Computed values

According to HSE06, as a correction to r2SCAN+rVV10, orthorhombic HfNiF₇ (001) (P2₁2₁2₁) has a surface ionisation energy calculated with HSE06 of 12.00 eV and a HSE06 electron affinity of the most stable surface of 8.83 eV.